First-principles data

Pd6Zn5As [Immm] by r2SCAN -> energy above hull 67 meV/atom, cohesive energy 3.39 eV/atom, states at Fermi level 0.32 per eV per atom, unenhanced Sommerfeld coefficient 9.2 mJ/(mol K²), density 10.09 g/cm³
Y2Co2Ga intermetallic [C2/c, No. 15] by PBEsol+DMFT -> electronic heat capacity coefficient γ 15.605 mJ/(mol K²)
Co6ZnAl5 intermetallic [Cmmm, No. 65] by r2SCAN -> energy above hull 28 meV/atom, cohesive energy 4.41 eV/atom, states at Fermi level 0.20 per eV per atom, unenhanced Sommerfeld coefficient 5.5 mJ/(mol K²), density 6.80 g/cm³
Cu5Ga intermetallic [C2/m, No. 12] by r2SCAN -> energy above hull 7 meV/atom, cohesive energy 3.79 eV/atom, states at Fermi level 0.29 per eV per atom, unenhanced Sommerfeld coefficient 4.08 mJ/(mol K²), density 9.00 g/cm³
Ta2VPt intermetallic [P42/mmc, No. 131] by r2SCAN -> energy above hull 19 meV/atom, cohesive energy 7.02 eV/atom, states at Fermi level 0.72 per eV per atom, unenhanced Sommerfeld coefficient 6.76 mJ/(mol K²), density 15.42 g/cm³, formation energy with spin-orbit coupling -0.465 eV/atom
Ti4ZnAl4 intermetallic [I4/mmm, No. 139] by r2SCAN -> energy above hull 64 meV/atom, cohesive energy 4.20 eV/atom, states at Fermi level 0.71 per eV per atom, unenhanced Sommerfeld coefficient 15.12 mJ/(mol K²), density 4.24 g/cm³
zinc-blende boron nitride (BN) by r2SCAN -> isochoric heat capacity (50 K) 0.0 J/(mol K), isochoric heat capacity (100 K) 0.8 J/(mol K), isochoric heat capacity (200 K) 6.6 J/(mol K), isochoric heat capacity (298 K) 15.8 J/(mol K), isochoric heat capacity (600 K) 35.2 J/(mol K), isochoric heat capacity (1000 K) 43.8 J/(mol K); vs experimental value: heat capacity 16.28 J/(mol K) (cubic (zincblende), 300 K)
NbNi2Te3 (niobium nickel telluride) [P21/m, No. 11] by r2SCAN+rVV10 -> energy above hull 0.0 meV/atom, cohesive energy 4.44 eV/atom, states at Fermi level 0.42 per eV per atom, unenhanced Sommerfeld coefficient 5.94 mJ/(mol K²), density 7.20 g/cm³, formation energy with spin-orbit coupling -0.415 eV/atom
BaMgPd2In4 [Amm2] by r2SCAN -> energy above hull 110 meV/atom, cohesive energy 3.22 eV/atom, states at Fermi level 0.30 per eV per atom, unenhanced Sommerfeld coefficient 5.68 mJ/(mol K²), density 7.33 g/cm³
Sc2MgZrO [P4/mmm] by r2SCAN -> energy above hull 64 meV/atom, cohesive energy 4.91 eV/atom, states at Fermi level 0.64 per eV per atom, unenhanced Sommerfeld coefficient 7.60 mJ/(mol K²), density 4.10 g/cm³
BaMgRuIn2 intermetallic [P4/mmm, No. 123] by r2SCAN -> energy above hull 103 meV/atom, cohesive energy 3.30 eV/atom, states at Fermi level 0.41 per eV per atom, unenhanced Sommerfeld coefficient 4.90 mJ/(mol K²), density 5.94 g/cm³
Y4PTe3 [I4/mmm] by r2SCAN+rVV10 -> energy above hull 79 meV/atom, cohesive energy 5.18 eV/atom, states at Fermi level 0.39 per eV per atom, unenhanced Sommerfeld coefficient 7.28 mJ/(mol K²), density 5.80 g/cm³, formation energy with spin-orbit coupling -1.624 eV/atom
NbTi2Te6 (niobium titanium telluride) [C2/m, No. 12], isolated sheet, 1 layer by PBEsol+DMFT -> electronic heat capacity coefficient γ 17.082 mJ/(mol K²)
U3Co4Ge7 (uranium cobalt germanide) [I4/mmm, No. 139] by r2SCAN -> energy above hull 21 meV/atom, cohesive energy 4.83 eV/atom, states at Fermi level 0.72 per eV per atom, unenhanced Sommerfeld coefficient 23.9 mJ/(mol K²), density 10.32 g/cm³, formation energy with spin-orbit coupling -0.377 eV/atom
co-substituted Au5Zn8 (Cu on 1/10 Au sites, Ga on 2/16 Zn sites) by r2SCAN -> volume change on forming from the elements -1.97 %, heat of formation -0.1588 eV/atom, energy above competing phases 0.0389 eV/atom
TiSe2 (titanium diselenide) [R-3m, No. 166], at 8 GPa by PBEsol+DMFT -> electronic heat capacity coefficient γ 2.301 mJ/(mol K²)
Y2RuCuC (yttrium ruthenium copper carbide) [P4/mmm, No. 123] by r2SCAN -> energy above hull 17 meV/atom, cohesive energy 5.56 eV/atom, states at Fermi level 0.44 per eV per atom, unenhanced Sommerfeld coefficient 5.20 mJ/(mol K²), density 6.30 g/cm³
Ni6Nb7 mu phase by r2SCAN -> isochoric heat capacity (50 K) 68 J/(mol K), isochoric heat capacity (100 K) 191 J/(mol K), isochoric heat capacity (200 K) 280 J/(mol K), isochoric heat capacity (298 K) 303 J/(mol K), isochoric heat capacity (600 K) 318 J/(mol K), isochoric heat capacity (1000 K) 322 J/(mol K)
Ca5Zr3F22 (calcium zirconium fluoride) [P21212, No. 18] by r2SCAN -> isochoric heat capacity (50 K) 93 J/(mol K), isochoric heat capacity (100 K) 285 J/(mol K), isochoric heat capacity (200 K) 531 J/(mol K), isochoric heat capacity (298 K) 633 J/(mol K), isochoric heat capacity (600 K) 717 J/(mol K), isochoric heat capacity (1000 K) 735 J/(mol K)
ZnP3O9 [Cc, No. 9] by r2SCAN -> vibrational entropy (50 K) 20 J/(mol K), vibrational entropy (100 K) 62 J/(mol K), vibrational entropy (200 K) 151 J/(mol K), vibrational entropy (298 K) 228 J/(mol K), vibrational entropy (600 K) 400 J/(mol K), vibrational entropy (1000 K) 550 J/(mol K)
Hf6MnAs2 (hafnium manganese arsenide) [P-62m, No. 189] by PBEsol+DMFT -> electronic heat capacity coefficient γ 32.031 mJ/(mol K²)
Cr2ZrTe4 (chromium zirconium telluride) [P21/m, No. 11], temperature: 800 by self-consistent phonons (a learned potential corrected by r2SCAN+rVV10, on DFT's structure as the potential relaxed it when warm) -> lowest static frequency in the superlattice at 800 K by SCPH in a potential corrected to r2SCAN 23 cm⁻¹, static frequency of the softest mode that doubles the cell at 800 K by SCPH in a potential corrected to r2SCAN 23 cm⁻¹, static frequency of the lowest optical mode at Γ at 800 K by SCPH in a potential corrected to r2SCAN 39 cm⁻¹, anharmonicity σ, with zero-point motion, at 800 K by SCPH in a potential corrected to r2SCAN 0.36, vibrational free energy at 800 K by SCPH in a potential corrected to r2SCAN -317.2 meV per atom, vibrational entropy at 800 K by SCPH in a potential corrected to r2SCAN 445.2 J/(mol K)
Sc4CoPt2Zn intermetallic [R-3m, No. 166] by r2SCAN -> energy above hull 5 meV/atom, cohesive energy 5.08 eV/atom, states at Fermi level 0.41 per eV per atom, unenhanced Sommerfeld coefficient 7.68 mJ/(mol K²), density 8.29 g/cm³, formation energy with spin-orbit coupling -0.865 eV/atom
Co3Ni intermetallic [R-3m, No. 166], +3% biaxial strain in the (0001) plane by PBEsol+DMFT -> electronic heat capacity coefficient γ 64.72 mJ/(mol K²)
Ni8Cu intermetallic [I4/mmm, No. 139], (110) facet, 5.2 Å film by PBEsol+DMFT -> electronic heat capacity coefficient γ 313.74 mJ/(mol K²)
Ag2GeTe3 [Imm2, No. 44] by r2SCAN+rVV10, harmonic -> top of the phonon spectrum by r2SCAN 238 cm⁻¹, vibrational entropy at 298 K by r2SCAN 282.6 J/(mol K), most imaginary phonon (negative, or 0 if there is none) by r2SCAN 0 cm⁻¹, root-mean-square displacement of Ag along one axis at 0 K by r2SCAN 0.0545 Å, mean frequency of Ag's vibrations by r2SCAN 83 cm⁻¹, mean force constant of Ag by r2SCAN 58 N/m
LaMg2Ni9 intermetallic [R-3m, No. 166] by PBEsol, quasi-harmonic to first order, at constant pressure, with the electrons' part, if any -> heat capacity at constant pressure at 300 K by PBEsol 292 J/(mol K)
HfNiAl2 intermetallic [P4/mmm, No. 123] by r2SCAN -> energy above hull 100 meV/atom, cohesive energy 5.10 eV/atom, states at Fermi level 0.38 per eV per atom, unenhanced Sommerfeld coefficient 3.56 mJ/(mol K²), density 8.04 g/cm³, formation energy with spin-orbit coupling -0.548 eV/atom
LaAu12 intermetallic [I4/mmm, No. 139] by r2SCAN -> energy above hull 21 meV/atom, cohesive energy 3.70 eV/atom, states at Fermi level 0.28 per eV per atom, unenhanced Sommerfeld coefficient 8.7 mJ/(mol K²), density 16.52 g/cm³, formation energy with spin-orbit coupling -0.241 eV/atom
VGaAl [Cmmm] by r2SCAN -> energy above hull 94 meV/atom, cohesive energy 3.92 eV/atom, states at Fermi level 0.32 per eV per atom, unenhanced Sommerfeld coefficient 2.25 mJ/(mol K²), density 5.33 g/cm³
W2Au10Zn3Pd intermetallic [Amm2, No. 38], -1% biaxial strain in the (001) plane by PBEsol+DMFT -> electronic heat capacity coefficient γ 16.21 mJ/(mol K²)
IrSn [P6/mmm] by r2SCAN -> energy above hull 78 meV/atom, cohesive energy 5.37 eV/atom, states at Fermi level 0.26 per eV per atom, unenhanced Sommerfeld coefficient 1.24 mJ/(mol K²), density 13.04 g/cm³, formation energy with spin-orbit coupling -0.138 eV/atom